First-principles data

crystal  symmetry  system  theory  result
C14 Laves phase HoTc₂  -  -  r2SCAN meta-GGA  E_above_hull 0.0 meV atom⁻¹; total density of states (TDOS) at EF 1.12 per eV per atom; bare linear specific-heat coefficient γb 7.92 mJ/(mol K²); calculated density 11.06 g/cm³
LaRhSn₃  I4mm  -  PBEsol+DMFT  γel 4.120 mJ/(mol K²)
CuNi2AlTe4  I-4  -  PBEsol+DMFT  γel 20.568 mJ/(mol K²)
NbCuZnGa  Pmmm  -  r2SCAN meta-GGA  E_above_hull 53 meV atom⁻¹; cohesive energy per atom 3.89 eV/atom; total density of states (TDOS) at EF 0.37 per eV per atom; bare linear specific-heat coefficient γb 3.48 mJ/(mol K²); calculated density 8.33 g/cm³
AuHPuSb  P4/nmm  -  r2SCAN meta-GGA  E_above_hull 24 meV atom⁻¹; cohesive energy per atom 3.47 eV/atom; total density of states (TDOS) at EF 0.52 per eV per atom; bare linear specific-heat coefficient γb 4.92 mJ/(mol K²); calculated density 12.58 g/cm³; formation energy per atom including spin-orbit coupling -0.559 eV/atom
Au₃BiCa₄  I4/mmm  -  r2SCAN meta-GGA  E_above_hull 62 meV atom⁻¹; cohesive energy per atom 3.46 eV/atom; total density of states (TDOS) at EF 0.42 per eV per atom; bare linear specific-heat coefficient γb 7.84 mJ/(mol K²); calculated density 7.89 g/cm³; formation energy per atom including spin-orbit coupling -0.846 eV/atom
MgHf2Zr2  C2/c  -  r2SCAN meta-GGA  E_above_hull 83 meV atom⁻¹; cohesive energy per atom 5.10 eV/atom; total density of states (TDOS) at EF 0.97 per eV per atom; bare linear specific-heat coefficient γb 11.40 mJ/(mol K²); calculated density 8.31 g/cm³; formation energy per atom including spin-orbit coupling 0.061 eV/atom
Ag₁₄BiIn  P4/mmm  -  r2SCAN meta-GGA  E_above_hull 43 meV atom⁻¹; cohesive energy per atom 2.78 eV/atom; total density of states (TDOS) at EF 0.30 per eV per atom; bare linear specific-heat coefficient γb 11.2 mJ/(mol K²); calculated density 10.35 g/cm³; formation energy per atom including spin-orbit coupling 0.034 eV/atom
Ce₂PPt₈  Amm2  -  r2SCAN meta-GGA  E_above_hull 0.0 meV atom⁻¹; cohesive energy per atom 6.15 eV/atom; total density of states (TDOS) at EF 0.68 per eV per atom; bare linear specific-heat coefficient γb 17.6 mJ/(mol K²); calculated density 15.38 g/cm³; formation energy per atom including spin-orbit coupling -0.952 eV/atom
SSc₃Se₃  Cm  -  a learned potential, harmonic, on a structure that the potential relaxed and DFT didn't  upper-to-lower edge frequency ratio of the lowest phonon band gap (machine-learning potential, 1 if no gap) 1; EZP (ML potential) 35.1 meV atom⁻¹; harmonic lattice entropy at 298 K from ML force field phonons 212.8 J/(mol K)
CoCu₃Nb₄Ta₄Ti₄  P-43m  -  PBEsol+DMFT  γel 51.10 mJ/(mol K²)
NbS  P-6m2  -  PBEsol+DMFT  γel 3.684 mJ/(mol K²)
AlCu₆Sc₂  P-3m1  -  r2SCAN meta-GGA  E_above_hull 74 meV atom⁻¹; cohesive energy per atom 4.12 eV/atom; total density of states (TDOS) at EF 0.44 per eV per atom; bare linear specific-heat coefficient γb 9.36 mJ/(mol K²); calculated density 6.36 g/cm³
Au2SnP2  Cmcm  -  r2SCAN meta-GGA  E_above_hull 16 meV atom⁻¹; cohesive energy per atom 3.51 eV/atom; total density of states (TDOS) at EF 0.34 per eV per atom; bare linear specific-heat coefficient γb 4.00 mJ/(mol K²); calculated density 9.25 g/cm³; formation energy per atom including spin-orbit coupling -0.140 eV/atom
C₆Mn₂₀W₃  R-3m  -  r2SCAN meta-GGA  E_above_hull 167 meV atom⁻¹; cohesive energy per atom 4.54 eV/atom; total density of states (TDOS) at EF 0.61 per eV per atom; bare linear specific-heat coefficient γb 41.5 mJ/(mol K²); calculated density 9.15 g/cm³; formation energy per atom including spin-orbit coupling 0.092 eV/atom
Hf2Zr2VN5  C2/m  -  PBEsol+DMFT  γel 31.97 mJ/(mol K²)
As₂BK₃  C2/c  -  r2SCAN+rVV10  phonon entropy at 50 K 42.6 J/(mol K); phonon entropy at 100 K 103.8 J/(mol K); phonon entropy at 200 K 184.8 J/(mol K); phonon entropy at 298 K 237.6 J/(mol K); phonon entropy at 600 K 336.6 J/(mol K); phonon entropy at 1000 K 411.0 J/(mol K)
AsBiNi₂PSb  P2₁  -  PBEsol+DMFT  γel 5.442 mJ/(mol K²)
InMgTiZn  Pmmm  -  r2SCAN meta-GGA  E_above_hull 37 meV atom⁻¹; cohesive energy per atom 2.75 eV/atom; total density of states (TDOS) at EF 0.31 per eV per atom; bare linear specific-heat coefficient γb 2.96 mJ/(mol K²); calculated density 5.80 g/cm³
Au₂Pd₅V  I4/mmm  -  r2SCAN meta-GGA  E_above_hull 0.0 meV atom⁻¹; cohesive energy per atom 4.20 eV/atom; total density of states (TDOS) at EF 0.54 per eV per atom; bare linear specific-heat coefficient γb 10.16 mJ/(mol K²); calculated density 13.19 g/cm³; formation energy per atom including spin-orbit coupling -0.204 eV/atom
Au₄GaMg₂Y  R-3m  -  r2SCAN meta-GGA  E_above_hull 99 meV atom⁻¹; cohesive energy per atom 3.60 eV/atom; total density of states (TDOS) at EF 0.34 per eV per atom; bare linear specific-heat coefficient γb 6.32 mJ/(mol K²); calculated density 10.81 g/cm³; formation energy per atom including spin-orbit coupling -0.597 eV/atom
Ba₂SrZn₉  R-3m  -  r2SCAN meta-GGA  E_above_hull 64 meV atom⁻¹; cohesive energy per atom 1.78 eV/atom; total density of states (TDOS) at EF 0.46 per eV per atom; bare linear specific-heat coefficient γb 13.0 mJ/(mol K²); calculated density 5.88 g/cm³
AuFe₄Nb  F-43m  on the lattice of ZrFe4Au  PBEsol+DMFT  γel 183.84 mJ/(mol K²)
Ge₄HfNi₄Zr₂  Immm  -0.5% uniaxial strain along [100]  PBEsol+DMFT  γel 11.70 mJ/(mol K²)